Calculated properties

[r²SCAN] TiTaNb2 in F-43m: lowest q = 0 optical phonon frequency ν_opt (minus sign if imaginary) = 80.60 cm-1, α_V/3 (300 K) = 8.494 10⁻⁶/K, Grüneisen coefficient at a temperature of 300 K = 1.796, C_p at 300 K = 101.96 J/(mol K), standard entropy at 298.15 K = 158.64 J/(mol K)
[r²SCAN+U+rVV10] quadruple perovskite Cs4Bi2MnCl12: C_V at 50 K = 256 J/(mol K), C_V at 100 K = 372 J/(mol K), C_V at 200 K = 441 J/(mol K), C_V at 298 K = 458 J/(mol K), C_V at 600 K = 469 J/(mol K), C_V at 1000 K = 473 J/(mol K)
[r²SCAN+rVV10] Rb2Mo3As3 in P-6m2: E_hull = 0.0 meV per atom, crystal binding energy relative to isolated atoms = 4.02 eV atom⁻¹, N(E_F) = 0.35 per eV per atom, γ_bare = 6.56 mJ/(mol K²), density ρ = 5.46 g/cm3
[r²SCAN] wurtzite BAs in P63mc: C_V at 50 K = 3.2 J/(mol K), C_V at 100 K = 12.4 J/(mol K), C_V at 200 K = 25.4 J/(mol K), C_V at 298 K = 34.0 J/(mol K), C_V at 600 K = 44.6 J/(mol K), C_V at 1000 K = 47.8 J/(mol K) [lab value: BAs (F-43m): heat capacity 32.382 J/(mol K) (298.15 K)]
[PBEsol+DMFT] Ta2NiAs in P21/m: γ_el = 4.808 mJ/(mol K²)
[r²SCAN] Y6Al2CO in Fm-3m: E_hull = 0.0 meV per atom, crystal binding energy relative to isolated atoms = 5.29 eV atom⁻¹, N(E_F) = 0.41 per eV per atom, γ_bare = 9.6 mJ/(mol K²), density ρ = 4.62 g/cm3
[r²SCAN] Mg3Pd2Au2 in C2/m: E_hull = 64 meV per atom, crystal binding energy relative to isolated atoms = 3.46 eV atom⁻¹, N(E_F) = 0.30 per eV per atom, γ_bare = 5.04 mJ/(mol K²), density ρ = 9.75 g/cm3, spin-orbit-corrected formation energy per atom = -0.577 eV atom⁻¹
[r²SCAN] ThPd in Pnma: E_hull = 0.0 meV per atom, crystal binding energy relative to isolated atoms = 5.79 eV atom⁻¹, N(E_F) = 0.83 per eV per atom, γ_bare = 3.92 mJ/(mol K²), density ρ = 11.51 g/cm3, spin-orbit-corrected formation energy per atom = -0.785 eV atom⁻¹
[r²SCAN] Pb3ZrTi2O9 in Cm: C_V at 50 K = 78 J/(mol K), C_V at 100 K = 156 J/(mol K), C_V at 200 K = 258 J/(mol K), C_V at 298 K = 306 J/(mol K), C_V at 600 K = 352 J/(mol K), C_V at 1000 K = 366 J/(mol K)
[r²SCAN] Sc2RhGa in P4/mmm: E_hull = 45 meV per atom, crystal binding energy relative to isolated atoms = 4.92 eV atom⁻¹, N(E_F) = 0.51 per eV per atom, γ_bare = 4.80 mJ/(mol K²), density ρ = 6.20 g/cm3
[PBEsol+DMFT] Y2Pd2Ge in Immm: γ_el = 5.215 mJ/(mol K²)
[r²SCAN] Sc6MnIn2 in P-62m: E_hull = 44 meV per atom, crystal binding energy relative to isolated atoms = 3.89 eV atom⁻¹, N(E_F) = 0.71 per eV per atom, γ_bare = 15.03 mJ/(mol K²), density ρ = 4.46 g/cm3
[PBEsol+DMFT] La4PdPt3Si4 in Cc: γ_el = 21.56 mJ/(mol K²)
[r²SCAN+rVV10, quasi-harmonic to first order, at constant pressure, with the electrons' part, if any] Ga2GeTe in I-42d: r2SCAN isobaric heat capacity at 300 K = 95.2 J/(mol K)
[r²SCAN+rVV10] BiInSn2Te4 in I-4m2: E_hull = 48 meV per atom, crystal binding energy relative to isolated atoms = 3.03 eV atom⁻¹, N(E_F) = 0.21 per eV per atom, γ_bare = 3.92 mJ/(mol K²), density ρ = 7.00 g/cm3, spin-orbit-corrected formation energy per atom = -0.266 eV atom⁻¹
[PET-MAD, harmonic, on a structure that the potential relaxed and DFT didn't] Ga2WN4 in I-42d: edge ratio ν_high/ν_low of the lowest-lying vibrational band gap predicted by an ML potential (1 for a gapless spectrum) = 1.04, zero-point vibrational energy (ZPVE) from a machine-learning interatomic potential = 79.0 meV per atom, vibrational entropy at 298 K by a learned potential = 123.2 J/(mol K)